DFT results

| Formula | Space group | Method | Magnetic moment [μB per formula unit] |
|---|---|---|---|
| intermetallic AgIn | Pmma, #51 | r2SCAN meta-GGA | 0.00 |